| formula | space group | method | remark | formation energy from the elements [eV atom⁻¹] |
|---|---|---|---|---|
| Ru₅V | #65 | RPA@r2SCAN | doubtful: it includes the strain energy of another functional's geometry | 0.00 |
| CrZrN₂ | #174 | PBEsol | - | -1.06 |